Calculated properties

formula, space group, functional, remark, result
Ba2MgAsP, Cmc21, r²SCAN+rVV10, -, total magnetic moment 0.00 μB per formula unit
Ba1 Cu3 La1 Sb4 Th1, "R3m, No. 160", r²SCAN+rVV10, -, net moment 0.00 μB/formula unit
antiperovskite Ca3SnO, -, DFT (r2SCAN), -, net moment 0.00 μB/formula unit
Cs1 Hf1 Lu1 O4, "P-1, No. 2", DFT (r2SCAN), -, magnetic moment per formula unit 0.00 μB
Cu5Sn4Sb2, P-3m1, DFT (r2SCAN), -, total magnetic moment per formula unit 0.00 μB
In1 Ni1 Sb1, "Pna2_1, No. 33", DFT (PBE), -, total magnetic moment 0.00 μB per formula unit
Sr6Ga3O, Cmc21, DFT (r2SCAN), -, total magnetic moment per formula unit 0.00 μB
Co1 In1 Mn2, "F-43m, No. 216", optPBE-vdW, not the ground state, magnetic moment per formula unit 7.86 μB
Sb5 Ti1 Y4, "R-3m, No. 166", r²SCAN+rVV10, the magnetic order is undecided, net moment 0.00 μB/formula unit
Na2CeYSe4, C2/m, PW91, another spin order may be lower, M_tot 1.00 μB per formula unit
Cr1 Mn1 Sb1, "F-43m, No. 216", r²SCAN+rVV10, -, magnetic moment per formula unit 0.34 μB
cubic SrRuO3, "Pm-3m, No. 221", BLYP, -, total spin moment 2.01 μB/formula unit